Simulation summary

RuSe2 (Pa-3) by optB88-vdW => unit cell volume 221.9 Å³, number of formula units Z 4, volume per atom 18.49 Å³
PbGe5 (P-4m2) by PET-OMAD-S (machine-learned potential) => unit cell volume 306.7 Å³, number of formula units Z 2
Sb6Te13 (P-3m1) by r2SCAN+rVV10 => volume of the unit cell 631.4 Å³, number of atoms in the cell 19
Mo3S4 (P63/m) by r2SCAN => conventional cell volume (Z = 2) 257.5 Å³
Na2Hf3N4 (R-3m) by r2SCAN => conventional cell volume (hexagonal axes) 385.0 Å³, number of atoms in the cell 27
Fe2Co3PdPt (Cm) by PBEsol => conventional cell volume 169.3 Å³, number of formula units Z 2
PdSn (Pnma) by PET-OMat-S (machine-learned potential) => volume of the unit cell (8 atoms) 159.3 Å³
Sc4ZrO2N4 (C2/m) by r2SCAN => unit cell volume (22 atoms) 270.2 Å³
SnPt3S8 (P-3m1) by PET-MAD-S 1.6+D3(BJ) (machine-learned potential) => cell volume (Z = 1) 235.9 Å³
spinel ZnSc2O4 by r2SCAN => volume of the unit cell (56 atoms) 664.7 Å³
MgZnO2 (P3m1) by rigid-ion Morse (force field) => unit cell volume 47.38 Å³, number of formula units Z 1, volume per atom 11.85 Å³
Rb2CaF4 (I4/mmm) by PBEsol => cell volume 271.2 Å³, number of formula units Z 2
ZnTe (F-43m) by bond-order (force field) => conventional cell volume (Z = 4) 219.1 Å³, volume per atom 27.39 Å³
LuTaP2 (P63/mmc) by r2SCAN => unit cell volume 143.4 Å³, number of formula units Z 2
CuCNS (P63mc) by MACE-MPA-0 (machine-learned potential) => unit cell volume (Z = 2) 143.5 Å³
alpha-quartz SiO2 (P3221) by Tersoff (force field) => unit-cell volume 123.6 Å³, number of formula units Z 3, volume per atom 13.74 Å³
WTiMo2S8 (P-6m2) by rev-vdW-DF2 => unit cell volume 217.4 Å³, number of formula units Z 1
LaCr2Si2 (I4/mmm) by PBEsol => cell volume 172.2 Å³, number of formula units Z 2
Mg2TiO4 (P4122) by r2SCAN => unit cell volume (Z = 4) 300.2 Å³
La3VO6 (P-62m) by WC => conventional cell volume (Z = 1) 200.3 Å³, volume per atom 20.03 Å³
LiPbBr3 (P21/m) by r2SCAN+rVV10 => unit cell volume (Z = 2) 307.0 Å³
YHf4Ru5 (P4/mmm) by PET-OMAD-S (machine-learned potential) => unit-cell volume (Z = 1) 169.2 Å³
InGa3PSb3 (Pmm2) by vdW-DF3-opt1 => cell volume 222.8 Å³, number of formula units Z 1
CaLaCuS3 (Pmmn) by r2SCAN => unit-cell volume (12 atoms) 264.5 Å³